Cu1 Lu2 O4 (space group I4/mmm) by r²SCAN (remark: without LO-TO splitting) → highest Γ-point phonon frequency 646 cm⁻¹
N2 O8 Sn1 Sr1 (space group C2/m) by r2SCAN+D3(BJ)-ATM (remark: without LO-TO splitting) → highest Γ-point phonon frequency 1095 cm⁻¹
Ni2CuSn (space group I4/mmm), -1% biaxial strain in the (001) plane by HSE (remark: doubtful: it relaxed to a cell whose proportions differ from the given one's by over 8%; without LO-TO splitting) → highest Γ-point phonon frequency 239 cm⁻¹
Au1 Cu1 Pt1 Ti1 (space group I$\bar{4}$m2) by PET-MAD-S 1.6 (machine-learned potential) (remark: without LO-TO splitting) → highest Γ-point phonon frequency 227 cm⁻¹